Simulation summary

1. ScZrCu2Sn2 [P3m1]: r²SCAN states at the Fermi level per eV per atom of its element (Sc 3d) 0.74, states at the Fermi level per eV per atom of its element (Zr 4d) 1.12, states at the Fermi level per eV per atom of its element (Cu 3d) 0.10, states at the Fermi level per eV per atom of its element (Sn 5s) 0.009, states at the Fermi level per eV per atom of its element (Sn 5p) 0.16
2. tetragonal CdHf [P4/nmm]: r²SCAN states at the Fermi level per eV per atom of its element (Hf 5d) 0.67, states at the Fermi level per eV per atom of its element (Cd 4d) 0.006
3. orthorhombic NiTeSe [Pmn21]: r²SCAN states at the Fermi level per eV per atom of its element (Ni 3d) 0.12, states at the Fermi level per eV per atom of its element (Te 5s) 0.004, states at the Fermi level per eV per atom of its element (Te 5p) 0.046, states at the Fermi level per eV per atom of its element (Se 4p) 0.038
4. tetragonal Pd9Ti2Ge [P4/mmm]: r²SCAN states at the Fermi level per eV per atom of its element (Ti 3d) 0.28, states at the Fermi level per eV per atom of its element (Pd 4d) 0.073, states at the Fermi level per eV per atom of its element (Ge 4s) 0.018, states at the Fermi level per eV per atom of its element (Ge 4p) 0.41
5. hexagonal AlNb2TiB8 [P6/mmm]: r²SCAN states at the Fermi level per eV per atom of its element (Ti 3d) 0.59, states at the Fermi level per eV per atom of its element (Nb 4d) 0.62, states at the Fermi level per eV per atom of its element (Al 3p) 0.023, states at the Fermi level per eV per atom of its element (B 2p) 0.071
6. BaMg2PdZn [P4/mmm]: r²SCAN states at the Fermi level per eV per atom of its element (Ba 5d) 1.36, states at the Fermi level per eV per atom of its element (Pd 4d) 0.11, states at the Fermi level per eV per atom of its element (Zn 3d) 0.005
7. tetragonal ZnAuMg [I4mm]: r²SCAN states at the Fermi level per eV per atom of its element (Au 5d) 0.037, states at the Fermi level per eV per atom of its element (Zn 3d) 0.003
8. orthorhombic SnZrAgS4 [Imma]: r²SCAN states at the Fermi level per eV per atom of its element (Ag 4d) 0.035, states at the Fermi level per eV per atom of its element (Zr 4d) 0.74, states at the Fermi level per eV per atom of its element (Sn 5s) 0.56, states at the Fermi level per eV per atom of its element (Sn 5p) 0.030, states at the Fermi level per eV per atom of its element (S 3p) 0.19
9. orthorhombic AlMnZr [Imma]: r²SCAN states at the Fermi level per eV per atom of its element (Zr 4d) 0.75, states at the Fermi level per eV per atom of its element (Mn 3d) 0.81, states at the Fermi level per eV per atom of its element (Al 3p) 0.21
10. tetragonal Ni2La3P2N3 [I4/mmm]: r²SCAN states at the Fermi level per eV per atom of its element (La 5d) 0.36, states at the Fermi level per eV per atom of its element (La 4f) 0.075, states at the Fermi level per eV per atom of its element (Ni 3d) 0.59, states at the Fermi level per eV per atom of its element (P 3p) 0.24, states at the Fermi level per eV per atom of its element (N 2p) 0.083
11. tetragonal Zn2CaSr2 [P4/mbm]: r²SCAN states at the Fermi level per eV per atom of its element (Sr 4d) 1.14, states at the Fermi level per eV per atom of its element (Ca 3d) 0.76, states at the Fermi level per eV per atom of its element (Zn 3d) 0.005
12. orthorhombic PtNiMg2 [Cmmm]: r²SCAN states at the Fermi level per eV per atom of its element (Ni 3d) 0.30, states at the Fermi level per eV per atom of its element (Pt 5d) 0.087
13. tetragonal Pt9V2Mg [P4/mmm]: r²SCAN states at the Fermi level per eV per atom of its element (V 3d) 0.84, states at the Fermi level per eV per atom of its element (Pt 5d) 0.70
14. monoclinic AgY6Te3Se2 [C2/m]: r2SCAN+rVV10 states at the Fermi level per eV per atom of its element (Ag 4d) 0.049, states at the Fermi level per eV per atom of its element (Y 4d) 0.62, states at the Fermi level per eV per atom of its element (Te 5s) 0.006, states at the Fermi level per eV per atom of its element (Te 5p) 0.097, states at the Fermi level per eV per atom of its element (Se 4p) 0.050
15. monoclinic PtNi8As2 [Cm]: r²SCAN states at the Fermi level per eV per atom of its element (Ni 3d) 0.86, states at the Fermi level per eV per atom of its element (Pt 5d) 1.05, states at the Fermi level per eV per atom of its element (As 4s) 0.076, states at the Fermi level per eV per atom of its element (As 4p) 0.25
16. Y6GeS5 [C2/m]: r²SCAN states at the Fermi level per eV per atom of its element (Y 4d) 0.58, states at the Fermi level per eV per atom of its element (Ge 4s) 0.003, states at the Fermi level per eV per atom of its element (Ge 4p) 0.14, states at the Fermi level per eV per atom of its element (S 3p) 0.065